Formula, Space group, Theory, Remark, Result
RbCdCl2Br, P4/mmm, r2SCAN, -, unit cell volume 149.9 Å³; number of atoms in the cell 5
zinc-blende BiIn, -, PET-OMat-S (machine-learned potential), -, conventional cell volume (Z = 4) 323.3 Å³; volume per atom 40.41 Å³
Ga2NbTi3N2, P3m1, r2SCAN, -, conventional cell volume 105.4 Å³; number of atoms in the cell 8
Cu2AgCo, P3m1, PBEsol, -, unit-cell volume (4 atoms) 50.42 Å³
In2Ti3, R-3m, r2SCAN, doubtful, "cell volume (hexagonal axes, 15 atoms) 284.0 Å³"
FeBaSO6, P312, r2SCAN, -, conventional cell volume (Z = 1) 112.9 Å³
LuCuO2, R-3m, optB86b-vdW, -, "unit cell volume (hexagonal axes, 12 atoms) 175.3 Å³"
Sr3Hf2TiPt6, Cmmm, r2SCAN, -, cell volume V 501.1 Å³; number of atoms in the cell 24
TiSiO4, Cmmm, HSE06, -, volume of the unit cell (Z = 2) 108.2 Å³; volume per atom 9.020 Å³
LiBiNF, R3m, PET-MAD-S 1.6+D3(BJ) (machine-learned potential), -, "unit cell volume (hexagonal axes, 12 atoms) 170.3 Å³"
BiRbSiO5, Pna2_1, r2SCAN, -, volume of the conventional unit cell 1012 Å³; number of atoms in the cell 64
Ni4CoSi10, R-3m, PBE, -, "unit-cell volume (hexagonal axes, Z = 3) 596.3 Å³"
Zr6N2H, Pnnm, r2SCAN, -, volume of the conventional unit cell 293.4 Å³; number of atoms in the cell 18
Eu3Ir3Sb4, I-43d, PBE+U, -, conventional cell volume 1003 Å³; number of formula units Z 4
InAgSeSO8, Cm, HSE06, -, cell volume V (24 atoms) 362.5 Å³
CoCaBaO4, P2_1/m, r²SCAN+U, -, cell volume (14 atoms) 222.6 Å³; volume per atom 15.90 Å³
KF, Fm-3m, PBEsol, -, unit-cell volume (Z = 4) 149.7 Å³
Ti2NbNi, Cmmm, r2SCAN, -, cell volume 122.8 Å³; number of formula units Z 2
AlTl2BS4, C2, r2SCAN, -, unit cell volume (16 atoms) 387.2 Å³
SnGeTe2, Cm, PBE, -, unit-cell volume (8 atoms) 252.2 Å³
CmB6, Pm-3m, r2SCAN, -, volume of the conventional unit cell (7 atoms) 69.37 Å³
Pd3MgY2, P-3m1, r2SCAN, -, unit cell volume (12 atoms) 237.7 Å³
Mo2TeS3, Cm, PBE+D3(BJ), -, conventional cell volume 455.2 Å³; number of formula units Z 4
Au6HfSc, C2/m, r2SCAN, -, unit cell volume 288.2 Å³; number of atoms in the cell 16